Simulation summary

When HgBeSe2 (P-4m2) is calculated with r2SCAN meta-GGA, the stiffness coefficient c11 is 101 GPa, the stiffness coefficient c12 is 30.3 GPa, the stiffness coefficient c13 is 52.3 GPa, the stiffness coefficient c33 is 98.6 GPa, the stiffness coefficient c44 is 32.3 GPa and the stiffness coefficient c66 is 17.3 GPa.
We ran DFT (PBEsol) on monazite-type CaSeO4 (P21/c) and found that its calculated largest spacing between adjacent energy levels near the Fermi level is 3.636 eV and its calculated occupied-unoccupied gap is 3.636 eV.
We ran HSE06 hybrid DFT on Al1 Ga1 Mg1 Se2 Te2 (C2) and found that its calculated energy band gap is 2.5 eV.
We ran DFT (PBEsol) on Cd1 O4 Zn3 (Pmm2) and found that its ΔHf is -1.3 eV atom⁻¹.
When As2 Cd1 Rb2 Zn1 (P-4m2) is calculated with M11-L, the calculated energy band gap is 0.5 eV.
When Br12 Cs4 Mn3 Na1 (Im-3m) is calculated with HSE06 hybrid DFT, the calculated energy band gap is 0.0 eV.
We ran r2SCAN+rVV10 on Bi1 La4 Se1 Te2 (P2/m) and found that its electric field gradient Vzz at Bi is 1.96 ×10²¹ V/m², its Bi quadrupolar asymmetry parameter ηQ is 0.57, its size of the Bi NMR quadrupolar coupling CQ is 20.0 MHz, its position of the highest-frequency peak in the bismuth NQR spectrum is 3.24 MHz, its electric field gradient Vzz at Se is -1.03 ×10²¹ V/m² and its Se quadrupolar asymmetry parameter ηQ is 0.08.
When antiperovskite Mn3IrN is calculated with r2SCAN meta-GGA, the Mn–N nearest-neighbor distance is 1.96 Å and the Mn–Ir nearest-neighbor distance is 2.78 Å.
We ran r2SCAN+rVV10 on Ag1 I3 Te1 (P1) and found that its energy above hull (E_hull) is 57 meV atom⁻¹, its crystal binding energy relative to isolated atoms is 2.13 eV atom⁻¹, its theoretical density is 5.32 g cm⁻³ and its ΔHf (incl. SOC) is -0.111 eV atom⁻¹.
We ran HSE06 hybrid DFT on an aluminum antisite on the sulfur site in magnesium thioaluminate (R-3m) and found that its (+3/+1) CTL above the VBM is 1.51 eV, its (+3/+1) CTL below the CBM is 1.47 eV, its (-1/-3) CTL above the VBM is 2.65 eV and its (-1/-3) CTL below the CBM is 0.33 eV.
We ran r2SCAN+U on F6 In1 Ni1 (P-1) and found that its stiffness coefficient c11 is 61.4 GPa, its stiffness coefficient c12 is 5.0 GPa, its stiffness coefficient c13 is 29.9 GPa, its stiffness coefficient c22 is 68.1 GPa, its stiffness coefficient c23 is 41.3 GPa and its stiffness coefficient c33 is 102 GPa.
When Mg3Pt2 (Immm) is calculated with r2SCAN meta-GGA, the L* (CIELAB colour) is 73, the color coordinate a* is 5, the CIELAB b* is -3 and the chroma C* is 6.
When Cu1 F6 Ru1 (P-31c) is calculated with BEEF-vdW, the highest spin magnetic moment among all atomic sites is 1.727 μB.
We ran r2SCAN meta-GGA on phase Egg (AlSiO3(OH)) (T = 300 K) and found that its κph ∥ a is 12 W/mK, its lattice thermal conductivity along the b axis is 13 W/mK and its lattice thermal conductivity along the c axis is 21 W/mK.
When In2 Pt8 Sb1 (P4/mmm) is calculated with r2SCAN meta-GGA (remark: metallic, and in good metals electrons carry most of the heat), the Pugh ratio (K/G) is 3.10, the longitudinal sound velocity is 4.14 km s⁻¹, the vt is 1.97 km s⁻¹, the Debye-averaged speed of sound is 2.21 km s⁻¹, the Debye characteristic temperature is 256 K and the κL,min is 0.68 W/mK.
We ran r2SCAN meta-GGA on Li4 Se3 Zn1 (Cc) and found that its electron effective mass at 3° from the c axis is 0.21 m_0, its b-axis electron effective mass is 0.41 m_0 and its conduction-band effective mass 3° off the bc-plane normal is 0.54 m_0.
We ran r2SCAN meta-GGA on CrMn4Ru (C2) and found that its plasma energy ħω_p is 2.02 eV, its vF,rms is 1.82 ×10⁵ m/s, its bulk resistivity × electron mean free path is 24.2 ×10⁻¹⁶ Ω m², its minimum plasma frequency is 1.30 eV, its ωp,max is 2.30 eV and its best-axis ρλ is 18.7 ×10⁻¹⁶ Ω m².
We ran r2SCAN+rVV10 on Sr2LaIr (Amm2) and found that its DOS at EF is 0.51 per eV per atom.
When Na1 Np3 O12 Tl4 (Im-3m) is calculated with r2SCAN meta-GGA, the Np–O nearest-neighbor distance is 1.87 Å, the Na–O nearest-neighbor distance is 2.45 Å and the Tl–O nearest-neighbor distance is 3.05 Å.
When Ba2SrCaC4O12 (Pm) is calculated with DFT (PBEsol), the lowest Γ-point phonon frequency excluding acoustic modes (imaginary reported as negative) is 52.53 cm-1, the mean high-frequency relative permittivity is 2.872 and the n∞ (orientational average) is 1.694.
We ran HSEsol on Al2 In1 N3 (Cmc21) and found that its magnetization M is 0.0 μB per atom.
When Au5 Sn2 Sr1 (Immm) is calculated with r2SCAN meta-GGA, the Sr 4d PDOS at EF (states/eV/Sr atom) is 0.29, the Au 5d PDOS at EF (states/eV/Au atom) is 0.083, the Sn 5s PDOS at EF (states/eV/Sn atom) is 0.072 and the Sn 5p PDOS at EF (states/eV/Sn atom) is 0.55.
When the (100) surface plane of Ba1 Ge1 Mg1 (P4/nmm) (terminated by a half layer of Ba1 Ge1 Mg1 over Ba1 Ge1 Mg1) is calculated with r2SCAN meta-GGA, the surface energy per unit area is 0.9 J/m^2.
We ran r2SCAN meta-GGA on Ba3 Bi2 O7 (I4/mmm) and found that its bulk modulus is 104 GPa.
When Hf4 In3 N3 Zr2 (C2/c) is calculated with r2SCAN meta-GGA, the Hf 5d PDOS at EF (states/eV/Hf atom) is 0.53, the Zr 4d PDOS at EF (states/eV/Zr atom) is 0.65, the In 5s PDOS at EF (states/eV/In atom) is 0.011, the In 5p PDOS at EF (states/eV/In atom) is 0.17 and the N 2p PDOS at EF (states/eV/N atom) is 0.052.
When Ba4 Br1 Cl1 P2 (P2/m) is calculated with DFT (PBEsol), the bulk modulus is 30 GPa.
We ran r2SCAN+rVV10 on Be1 I1 La2 Ni1 (P-6m2) and found that its occupation n_5d per La atom is 2.2, its centre of gravity of the occupied La 5d states with respect to the Fermi energy is -2.09 eV, its occupation n_4f per La atom is 0.2, its centre of gravity of the occupied La 4f states with respect to the Fermi energy is -1.62 eV, its occupation n_3d per Ni atom is 8.8 and its centre of gravity of the occupied Ni 3d states with respect to the Fermi energy is -2.04 eV.
We ran MACE-MPA-0 (machine-learned potential) on Fe1 Mn4 Ni4 Ru3 Sn4 (P-43m) and found that its Voigt–Reuss–Hill shear modulus is 42.56 GPa, its E_VRH is 117.2 GPa, its elastic modulus C11 is 177.7 GPa, its elastic modulus C12 is 149.7 GPa, its elastic modulus C44 is 85.66 GPa and its VRH Poisson's ratio is 0.377.
When barium metatantalate (Pbam) is calculated with Boltzmann equation in r2SCAN, the ratio of coherence conductivity κc to total lattice thermal conductivity κL at 300 K (BTE with the r2SCAN functional) is 10.08 %, the κL anisotropy (max/min) at 300 K from the r²SCAN phonon BTE is 4.11, the lowest directional κL at 300 K (r2SCAN) is 2.22 W/mK, the mean fractional phonon linewidth at T = 300 K from r²SCAN Boltzmann transport calculations is 2.72 % and the isotropic average of the lattice thermal conductivity tensor at 300 K (Boltzmann transport, r2SCAN meta-GGA) is 4.71 W/mK.
We ran r2SCAN+U on Co1 Li3 O3 (P-1) and found that its mean Li Bader volume is 3.0 Å^3, its mean Co Bader volume is 10.0 Å^3 and its mean O Bader volume is 16.2 Å^3.
We ran r2SCAN+rVV10+SOC on Au2PSe4 (I-42m) and found that its density of electronic states g(E) within roughly 0.2 eV on either side of the Fermi level is 0.650 states/eV per atom.
When Fe5 Hf6 Zn1 (Immm) is calculated with r2SCAN meta-GGA, the DOS at EF is 0.52 per eV per atom.